| Compound | Space group | Case | Functional | Remark | Result |
|---|---|---|---|---|---|
| Hf2Mn4Al3C3 | Cmcm | - | DFT-r2SCAN | - | formation energy -0.43 eV per atom |
| Mn2CrTe6 | P-31m | - | r²SCAN+rVV10 | - | magnetization M 0.00 μ_B/atom |
| ZnAl10O16 | R3m | N on O's site, site 9b at 0.15 0.85 0.27 | DFT-HSE06 | further charges may be stable | E(0/1-) - E_VBM 1.85 eV; E_CBM - E(0/1-) 4.56 eV |
| Sr2Sb | I4/mmm | - | DFT-r2SCAN | - | calculated energy separation between the highest filled and lowest empty states 0.000 eV |
| Ba3FeSbO7 | I4mm | at 300 K | r²SCAN+U | - | κ_L along a 6.6 W/(m K); phonon thermal conductivity along b 6.6 W/(m K); lattice thermal conductivity κ_l in the c direction 2.3 W/(m K) |
| BaWN3 | P21/c | - | r²SCAN shifted to the HSE06 gap | - | calculated onset–gap separation (E_onset − E_gap) 0.07 eV; direct absorption edge (α = 10 μm⁻¹) 2.38 eV; direct contribution to the absorption coefficient at 589 nm 0.00 per μm; ideal PCE at 0.5 μm absorber thickness (direct transitions only) 14.9 % |
| Ba3Au4 | R-3 | - | DFT-r2SCAN | - | electron occupation of the 5p subshell per barium atom 6.0; barium 5p band centre (filled states only, Fermi level at zero) -14.23 eV; electron occupation of the 5d subshell per gold atom 9.8; gold 5d band centre (filled states only, Fermi level at zero) -4.55 eV |
| Ba2Pd4SnBi3 | P-4m2 | - | r²SCAN+rVV10 | - | intensity reflection coefficient at 450 nm 33 %; intensity reflection coefficient at 550 nm 42 %; intensity reflection coefficient at 633 nm 59 %; intensity reflection coefficient at 650 nm 60 % |
| La2O | Fd-3m | - | DFT-r2SCAN | - | max. atomic moment 0.12 Bohr magnetons; spontaneous magnetization 0.18 T; magnitude of the spin polarisation of the Fermi-level density of states 9 % |
| Ca2MgPd3Sb4 | P-4m2 | - | DFT-r2SCAN | - | electric field gradient V_zz at Ca 1.26 ×10²¹ V/m²; EFG asymmetry (Ca) 0.07; absolute value of eQV_zz/h at the calcium nucleus 1.25 MHz; Ca NQR frequency ν_NQR (highest line) 0.267 MHz; electric field gradient V_zz at Mg -0.34 ×10²¹ V/m²; EFG asymmetry (Mg) 0.00 |
| EuPt4Ag | F-43m | - | DFT-r2SCAN | - | electric field gradient V_zz at Eu 0.00 ×10²¹ V/m²; electric field gradient V_zz at Ag 0.00 ×10²¹ V/m² |
| MoCr2C | Cmcm | - | DFT-r2SCAN | - | calculated E_g 0.00 eV |